Simulation summary

| Crystal | Symmetry | Method | Result |
|---|---|---|---|
| CuPt₂S₄ | P2/m | r²SCAN | band gap's slope at 300 K -0.15 meV/K; band gap's zero point shift -39 meV; band gap's shift at 300 K -62 meV; band gap's change from 0 to 300 K -23 meV; mean electronic permittivity 17.00 |
| Hg₃BeTe₄ | I4̄2m | r²SCAN | band gap's slope at 300 K (by vibrations at a fixed lattice) 0.18 meV/K; band gap's zero point shift (by vibrations at a fixed lattice) -17 meV; band gap's shift at 300 K (by vibrations at a fixed lattice) 39 meV |
| 2H-SiC | P6₃mc | r²SCAN | band gap's slope at 300 K (by vibrations at a fixed lattice) -0.20 meV/K; band gap's zero point shift (by vibrations at a fixed lattice) -196 meV; band gap's shift at 300 K (by vibrations at a fixed lattice) -223 meV |
| YVO4 | I41/amd | r²SCAN | band gap's slope at 300 K (by vibrations at a fixed lattice) -0.57 meV/K; band gap's zero point shift (by vibrations at a fixed lattice) -486 meV; band gap's shift at 300 K (by vibrations at a fixed lattice) -578 meV |
| olivine-type Mg₂SiSe₄ | - | r²SCAN | band gap's slope at 300 K -0.52 meV/K; band gap's zero point shift -139 meV; band gap's shift at 300 K -234 meV; band gap's change from 0 to 300 K -95 meV; mean electronic permittivity 5.50 |
| rock-salt SrO | Fm3̄m | r²SCAN | band gap's slope at 300 K (by vibrations at a fixed lattice) -0.39 meV/K; band gap's zero point shift (by vibrations at a fixed lattice) -355 meV; band gap's shift at 300 K (by vibrations at a fixed lattice) -402 meV |
| InSiTe3 | P-31m | r²SCAN | band gap's slope at 300 K (by vibrations at a fixed lattice) -0.19 meV/K; band gap's zero point shift (by vibrations at a fixed lattice) -33 meV; band gap's shift at 300 K (by vibrations at a fixed lattice) -78 meV |
| 2H-WTe₂ | - | r²SCAN | band gap's slope at 300 K (by vibrations at a fixed lattice) -0.32 meV/K; band gap's zero point shift (by vibrations at a fixed lattice) -27 meV; band gap's shift at 300 K (by vibrations at a fixed lattice) -101 meV |
| Cu2ZnSnS4 | I-4 | r²SCAN | band gap's slope at 300 K (by thermal expansion) -0.08 meV/K; band gap's zero point shift (by thermal expansion) -20 meV; band gap's shift at 300 K (by thermal expansion) -32 meV |